[vdW-DF3-opt1] Cu4Cd3SnBi4 intermetallic (space group No. 215): unit cell volume = 271.0 Å³, number of formula units Z = 1
[HSE] CdZn2O3 (cadmium zinc oxide) (space group No. 156): unit cell volume = 161.0 Å³, number of formula units Z = 2, volume per atom = 13.42 Å³
[LDA] α-Sr3P2O8 (space group R-3m): unit cell volume (hexagonal axes, 39 atoms) = 475.7 Å³
[r²SCAN] AgPd3Au2Sn8 intermetallic (space group No. 6): unit cell volume (14 atoms) = 314.4 Å³, volume per atom = 22.46 Å³
[r2SCAN+D3(BJ)] MoPd3Zn2 intermetallic (space group No. 123): unit cell volume (6 atoms) = 83.99 Å³
[r²SCAN] infinite-layer CuO2Sr: unit cell volume (Z = 1) = 52.94 Å³, volume per atom = 13.23 Å³
[GGA-PBE] hcp lead: unit cell volume (2 atoms) = 63.08 Å³
[r²SCAN] Sc3Hf2Zr3 intermetallic (space group No. 71): unit cell volume = 373.3 Å³, number of formula units Z = 2
[LDA] gallium trichloride (space group No. 12): unit cell volume = 344.8 Å³, number of formula units Z = 4, volume per atom = 21.55 Å³
[r2SCANh] Ag14AuGa6In7O28 (space group No. 2): unit cell volume = 753.8 Å³, number of atoms in the cell = 56
[r²SCAN] NiAlF7 (space group P21/c): unit cell volume (Z = 4) = 394.6 Å³
[r²SCAN] La2Pd6Al intermetallic (space group No. 164): unit cell volume (Z = 1) = 171.2 Å³, volume per atom = 19.02 Å³
[r²SCAN] CuMg2IrO6 (space group P1): unit cell volume = 102.8 Å³, number of formula units Z = 1
[r²SCAN] cobalt fluoride (space group No. 136): unit cell volume = 69.48 Å³, number of formula units Z = 2
[PET-MAD-S 1.6 (machine-learned potential)] PdAgSn4 intermetallic (space group No. 123): unit cell volume = 145.9 Å³, number of atoms in the cell = 6, volume per atom = 24.31 Å³
[GGA-PBEsol] InS2Se2Ta (space group No. 14): unit cell volume = 253.7 Å³, number of atoms in the cell = 12
[HSE] As3BGa3N (space group No. 25): unit cell volume (8 atoms) = 137.5 Å³
[LDA] Cu3Sn intermetallic (space group No. 194): unit cell volume (8 atoms) = 107.0 Å³, volume per atom = 13.38 Å³
[GGA-PBEsol] Sc3CoAl3Ge2 (scandium cobalt aluminum germanide) (space group No. 189): unit cell volume = 148.4 Å³, number of formula units Z = 1
[SCAN] BrKO3 (space group No. 160): unit cell volume (hexagonal axes, 15 atoms) = 246.2 Å³, volume per atom = 16.42 Å³
[HSE] BLiSe2 (space group No. 122): unit cell volume = 281.1 Å³, number of atoms in the cell = 16
[r2SCAN+D4] aluminum arsenite (space group No. 148): unit cell volume (hexagonal axes) = 371.4 Å³, number of formula units Z = 6
[N12] TaVGa intermetallic (space group No. 74): unit cell volume = 178.5 Å³, number of formula units Z = 4, volume per atom = 14.87 Å³
[HSE] AgBeGeNaO4 (space group No. 7): unit cell volume (Z = 2) = 188.0 Å³, volume per atom = 11.75 Å³
[GGA-PBEsol] SrLaFeTiBN3 (space group P4/nmm): unit cell volume (Z = 2) = 215.2 Å³
[r²SCAN] Y3CoZn2 intermetallic (space group No. 123): unit cell volume (6 atoms) = 129.6 Å³, volume per atom = 21.60 Å³
[GGA-PBEsol] Zr3CoNi4Si4 (zirconium cobalt nickel silicide) (space group No. 6): unit cell volume (12 atoms) = 163.9 Å³, volume per atom = 13.66 Å³
[r²SCAN] Pt2Ge3 (platinum germanide) (space group No. 194): unit cell volume (Z = 2) = 177.8 Å³
[LDA] O6Si2Ti (space group No. 162): unit cell volume (Z = 1) = 75.80 Å³, volume per atom = 8.422 Å³
[GGA-PBEsol] LiNbRhIn intermetallic (space group No. 216): unit cell volume (16 atoms) = 246.1 Å³
[r²SCAN] LaMgFeH5 (space group Imm2): unit cell volume = 166.1 Å³, number of atoms in the cell = 16, volume per atom = 10.38 Å³
[r2SCAN+rVV10] As2CaCd5Cl6 (space group No. 164): unit cell volume = 381.8 Å³, number of formula units Z = 1, volume per atom = 27.27 Å³